Simulation summary

At the r2SCAN level, orthorhombic Ti<sub>4</sub>Mn<sub>2</sub>Rh<sub>4</sub>Au<sub>2</sub>Al<sub>3</sub>Ga (space group No. 42) (ε_[010] = +1.5%, uniaxial) shows a maximum distance from Al to its first-shell neighbors of 3.309 Å and a mean ε<sub>trans</sub> of -0.477 %.

According to PBEsol, orthorhombic Cr<sub>2</sub>FeAl (space group No. 47) (remark: doubtful) has a maximum distance from Al to its first-shell neighbors of 2.894 Å.

At the r2SCAN level, monoclinic IrRh<sub>5</sub>Al<sub>8</sub> (space group No. 10) (+1.5% (001) biaxial strain) shows a maximum distance from Al to its first-shell neighbors of 3.112 Å and an out-of-plane strain ε<sub>⊥</sub> for the (001) orientation of -1.233 %.